Computed values

## BaMgSO (Cmcm)
CHGNet 0.3.0 (machine-learned potential) results
Θ_D (elastic): 256.4 K

## Sn2Ge3C (Cm, monoclinic)
SevenNet-0 (machine-learned potential) results
remark: doubtful: it relaxed to a cell whose proportions differ from the given one's by over 8%
Θ_D (elastic): 196.5 K

## Ba2Sb2O5 (P21/c, monoclinic)
PBEsol results
Θ_D (elastic): 269.9 K

## Al5NP3As (Imm2, orthorhombic)
PET-OMAD-S (machine-learned potential) results
Θ_D (elastic): 493.2 K

## Al7NiRh2Ru4 (C2/m, monoclinic)
PBEsol results
Θ_D (elastic): 559.0 K

## CoGe4 (Ccce, orthorhombic)
MACE-MPA-0 (machine-learned potential) results
remark: doubtful
Θ_D (elastic): 359.8 K

## Sr4GeS5 (I4, tetragonal)
PBEsol results
Θ_D (elastic): 311.2 K

## Zn5PtLa6 (Cmmm, orthorhombic)
PBEsol results
Θ_D (elastic): 199.5 K